HSE06 run on Sr2OI2 [No. 72] finished: theoretical E_g = 4.3 eV
r2SCAN run on CaHf7O15 [No. 2] finished: theoretical E_g = 4.6 eV
r2SCAN run on CoPtCuAl5 (110) surface [No. 99], film thickness 4.0 Å finished: theoretical E_g = 0.0 eV
HSE06 run on CaLa2Ag6 [P6/mmm], -0.8% uniaxial strain along [11-20] finished: theoretical E_g = 0.0 eV
TM run on Lu2MoO6 [I-42m] finished: theoretical E_g = 3.3 eV
HSE06 run on AgOsF6 [No. 148] finished: theoretical E_g = 2.9 eV
HSE06 run on Ca2ScIn3O8 [No. 8] finished: theoretical E_g = 4.0 eV
HSE06 run on AgCd2GaO4 [I-4] finished: theoretical E_g = 1.1 eV
HSE06 run on TiSe2O6 [No. 14] finished: theoretical E_g = 4.0 eV
r2SCAN run on K6Na14ZnTl18 [No. 200] finished: theoretical E_g = 0.2 eV
HSE06 run on MgTiCuZn [F-43m], +3% biaxial strain in the (110) plane finished: theoretical E_g = 0.0 eV
HSE06 run on CsScGeS3 [No. 11] finished: theoretical E_g = 1.8 eV